rhombohedral SrHfP2 (space group R-3m) was studied in DFT-PBEsol, where its unit-cell volume (hexagonal axes, 12 atoms) equals 262.3 Å³ and its volume per atom equals 21.86 Å³.

trigonal Cd3SSe2 (space group P3m1) was studied in PET-OMAD-S (machine-learned potential), where its unit-cell volume (6 atoms) equals 161.8 Å³.

tetragonal AgCu2TaS4 (space group P-42m) was studied in r2SCANh, where its unit-cell volume (Z = 1) equals 184.9 Å³.

Within r2SCAN+rVV10, monoclinic RbTlSnTe2 (space group C2/m) is found to have a unit-cell volume (20 atoms) of 788.2 Å³.